{"formula": "SrCa2F6", "sg": "P-6", "xc": "r²SCAN+rVV10", "magnetic moment [μB/formula unit]": 0.00}
{"formula": "orthorhombic Ho6ZnSe4", "sg": "Cmcm", "xc": "r²SCAN+rVV10", "remark": "4f moments left out", "magnetic moment [μB/formula unit]": 0.00}
{"formula": "6H-perovskite Ba3BiRu2O9", "xc": "r²SCAN", "magnetic moment [μB/formula unit]": 0.00}
{"formula": "monoclinic Rb2Li2PuO4", "sg": "C2/m", "xc": "r²SCAN", "magnetic moment [μB/formula unit]": 0.00}